Al4N3P [No. 38]
functional: vdW-DF-cx
volume of the unit cell: 204.4 Å³
number of formula units Z: 2

AlWO4 [No. 12]
functional: r²SCAN
conventional cell volume: 237.4 Å³
number of atoms in the cell: 24